Calculated properties

Y$_{2}$PdGa$_{6}$ [P$\bar{3}$m1, #164] by r2SCAN → colour CIELAB (L*) 81, colour CIELAB (a*) 2, colour CIELAB (b*) 0.00, colour CIELAB (C*) 2
TlMn$_{2}$O$_{4}$ [C2/c, #15] by r²SCAN+U → electrons per atom (filled shells, O 2p) 5.1, band centre from the Fermi level (filled shells, O 2p) -4.25 eV
dysprosium chloride [Cmcm, #63] by HSE06 (remark: 4f levels left out) → computed least direct gap 4.96 eV
Hf$_{2}$CrNi [P4/mmm, #123] by PBEsol → volume 15.6 Å³ per atom
YAg3S3 [R-3], electrons by r²SCAN + spin-orbit coupling → Seebeck coefficient at 900 K (doping 1e+18 per cm³) -635 μV/K, Seebeck coefficient at 900 K (doping 1e+19 per cm³) -439 μV/K, Seebeck coefficient at 900 K (doping 1e+20 per cm³) -262 μV/K, Seebeck coefficient at 900 K (doping 1e+21 per cm³) -129 μV/K
Na$_{2}$PtI$_{2}$Br$_{4}$ [P$\bar{1}$, #2] by r²SCAN+D3(BJ) → electron effective mass 1.24 electron masses
Zr$_{3}$TaC$_{4}$ [Pm$\bar{3}$m, #221] by r2SCAN → bulk modulus 257 GPa
Hf4C2SbS [P-6m2] by r2SCAN → electrons per atom (filled shells, Hf 5d) 3.0, band centre from the Fermi level (filled shells, Hf 5d) -3.79 eV, electrons per atom (filled shells, C 2p) 3.4, band centre from the Fermi level (filled shells, C 2p) -3.88 eV, electrons per atom (filled shells, Sb 5s) 1.5, band centre from the Fermi level (filled shells, Sb 5s) -10.11 eV